{"formula": "La2Mg12Ag5", "sg": "R-3m, #166", "xc": "r²SCAN", "ε1 at 633 nm": -13, "imaginary relative permittivity (2nk) at 633 nm": 16}
{"formula": "NaGe3N4", "sg": "Aea2, #41", "xc": "HSE", "calculated band gap [eV]": 3.61}
{"formula": "LaScCu2O2Te2", "sg": "P4mm, #99", "xc": "HSE", "calculated band gap [eV]": 1.08}
{"formula": "CuAl", "sg": "Pmmm, #47", "case": "with the lattice vectors of PtAl", "xc": "MS-PBEl", "remark": "doubtful", "mean Fermi speed [10⁵ m/s]": 8.888}
{"formula": "MgAl2Se2S2", "sg": "R-3m, #166", "case": "at 600 kelvin", "xc": "r²SCAN+rVV10", "cubic force at classical thermal amplitudes (% of harmonic)": 24, "4ph percentage of the scattering rate of heat-carrying modes": 13, "coherence contribution to lattice thermal conductivity in percent": 2}
{"formula": "AsS2", "sg": "C2/m, #12", "xc": "r²SCAN", "electronic dielectric permittivity εel (r2SCAN meta-GGA)": 12.21}
{"formula": "Ca2Pt4CuSb3", "sg": "P-4m2, #115", "xc": "r²SCAN", "density of states at the Fermi level with spin-orbit coupling [per eV per atom]": 0.40}
{"formula": "Ag2BeSnS4", "sg": "I-4, #82", "case": "Sn-site Al (AlSn)", "xc": "r²SCAN with HSE06 band edges", "(0/-1) CTL above the VBM [eV]": 0.12, "(0/-1) CTL below the CBM [eV]": 1.96}
{"formula": "Sr2AlSbO6", "sg": "Fm-3m", "case": "electrons", "xc": "r²SCAN+SOC", "peak relaxation-time-normalized power factor at 300 K [×10¹⁰ W/(m K² s)]": 2.4, "peak relaxation-time-normalized power factor at 600 K [×10¹⁰ W/(m K² s)]": 6.5, "peak relaxation-time-normalized power factor at 900 K [×10¹⁰ W/(m K² s)]": 12}
{"formula": "SnB2O3Br2", "sg": "P31m", "xc": "r²SCAN", "electron effective mass [m₀]": 1.49}
{"formula": "C7H7N2NdO8", "sg": "P-1", "xc": "HSE", "remark": "4f levels left out", "calculated lowest direct bandgap [eV]": 4.46}
{"formula": "OF", "sg": "C2/c, #15", "xc": "HSE", "calculated band gap [eV]": 4.46}
{"formula": "Hf5Co6Al", "sg": "Immm, #71", "xc": "r²SCAN", "hafnium 5d occupation number per atom": 3.2, "barycentre of the filled part of the Hf 5d band referenced to the Fermi energy [eV]": -2.67, "cobalt 3d occupation number per atom": 7.8, "barycentre of the filled part of the Co 3d band referenced to the Fermi energy [eV]": -2.33, "aluminum 3p occupation number per atom": 2.6, "barycentre of the filled part of the Al 3p band referenced to the Fermi energy [eV]": -3.27}
{"formula": "Y4BiSe2", "sg": "Cmcm, #63", "xc": "r²SCAN+rVV10", "mean Y Bader volume [Å^3]": 19.6, "mean Bi Bader volume [Å^3]": 46.0, "mean Se Bader volume [Å^3]": 31.9}
{"formula": "K3NaCr2O8", "sg": "P-3m1, #164", "case": "valence-band holes", "xc": "r²SCAN+SOC", "remark": "The holes are so heavy that they may hop rather than move in bands, which the calculation assumes", "Seebeck coefficient (1e+18 cm⁻³ doping, 900 K) [μV/K]": 894, "Seebeck coefficient (1e+19 cm⁻³ doping, 900 K) [μV/K]": 695, "Seebeck coefficient (1e+20 cm⁻³ doping, 900 K) [μV/K]": 497, "Seebeck coefficient (1e+21 cm⁻³ doping, 900 K) [μV/K]": 298}
{"formula": "SrLa2Zn3", "sg": "P4/mmm, #123", "xc": "r²SCAN", "mean Sr Bader volume [Å^3]": 21.9, "mean La Bader volume [Å^3]": 25.9, "mean Zn Bader volume [Å^3]": 30.2}
{"formula": "Fr2KGaCl6", "sg": "Fm-3m, #225", "xc": "r²SCAN+rVV10", "distance to the convex hull [meV per atom]": 10, "D_calc [g/cm³]": 4.21, "ΔEf with SOC [eV per atom]": -1.996}
{"formula": "MgAl2B28", "sg": "P1, #1", "xc": "r²SCAN", "cell volume per atom [A^3/atom]": 7.8}
{"formula": "MgNbNi2Sn2", "sg": "R3m", "xc": "r²SCAN", "4d-projected local density of states at the Fermi level per eV per niobium atom": 0.76, "3d-projected local density of states at the Fermi level per eV per nickel atom": 0.36, "5s-projected local density of states at the Fermi level per eV per tin atom": 0.018, "5p-projected local density of states at the Fermi level per eV per tin atom": 0.45}
{"formula": "AlV2O4(110)", "sg": "Fd-3m, #227", "xc": "r²SCAN", "vacuum work function [eV]": 4.43}
{"formula": "Ga2NSb", "sg": "P3m1", "case": "at 5 GPa", "xc": "GGA-PBEsol", "remark": "without LO-TO splitting", "highest optical phonon frequency at Γ [cm⁻¹]": 582}
{"formula": "LiNbO3-type MgSnO3", "case": "valence-band holes", "xc": "HSE06+SOC", "Seebeck coefficient (1e+18 cm⁻³ doping, 900 K) [μV/K]": 889, "Seebeck coefficient (1e+19 cm⁻³ doping, 900 K) [μV/K]": 690, "Seebeck coefficient (1e+20 cm⁻³ doping, 900 K) [μV/K]": 492, "Seebeck coefficient (1e+21 cm⁻³ doping, 900 K) [μV/K]": 295}
{"formula": "P63/mmc SrIn2P2(10-12) on P4mm BaTiO3(100), fit 2", "xc": "r²SCAN+rVV10 with HSE06 band edges", "valence-band offset (SrIn2P2 minus BaTiO3) [eV]": 3.25, "conduction-band offset (SrIn2P2 minus BaTiO3) [eV]": 0.970}
{"formula": "TiSiO4", "sg": "F-43m, #216", "case": "O-site N (NO)", "xc": "HSE", "(+1/0) CTL above the VBM [eV]": 1.39, "(+1/0) CTL below the CBM [eV]": 4.47, "(0/-1) CTL above the VBM [eV]": 3.05, "(0/-1) CTL below the CBM [eV]": 2.81}
{"formula": "TaO(AsO4)", "sg": "Pnma, #62", "xc": "r²SCAN shifted to the HSE06 gap", "lowest photon energy with direct absorption coefficient α_dir ≥ 1 μm⁻¹ [eV]": 4.79, "calculated energy difference ΔE (absorption onset minus band gap) [eV]": 0.04, "lowest photon energy with direct absorption coefficient α_dir ≥ 10 μm⁻¹ [eV]": 5.67, "direct optical absorption coefficient α at λ = 589 nm [per μm]": 0.00, "photovoltaic efficiency limit of a 0.5 μm film from direct optical transitions [%]": 0.0}
{"formula": "SrSO4", "sg": "P6422, #181", "xc": "r²SCAN", "calculated band gap [eV]": 6.29}
{"formula": "Na2FeF5", "sg": "C2/c, #15", "xc": "r²SCAN+U", "net magnetization [μB per atom]": 0.00}
{"formula": "SrLa2HfO6", "sg": "R3, #146", "case": "valence-band holes", "xc": "HSE06+SOC", "Seebeck coefficient (1e+18 cm⁻³ doping, 600 K) [μV/K]": 810, "Seebeck coefficient (1e+19 cm⁻³ doping, 600 K) [μV/K]": 612, "Seebeck coefficient (1e+20 cm⁻³ doping, 600 K) [μV/K]": 414, "Seebeck coefficient (1e+21 cm⁻³ doping, 600 K) [μV/K]": 218}
{"formula": "NO2", "sg": "P-1, #2", "xc": "AK13", "calculated direct gap Eg,dir [eV]": 3.093}
{"formula": "Sc2VPO8", "sg": "I-4m2, #119", "xc": "GGA-PBEsol", "bulk modulus B0 [GPa]": 161}
{"formula": "Cr2MoMn", "sg": "R-3m, #166", "xc": "PBEsol+DMFT", "max. long-lived d moment (PM state) [Bohr magnetons]": 0.888, "largest instantaneous d-electron local moment [Bohr magnetons]": 2.232, "mass enhancement factor": 1.547}
{"formula": "Ba6BiSe2At3", "sg": "C2/m", "xc": "r²SCAN+rVV10", "cell volume per atom [A^3/atom]": 42.2}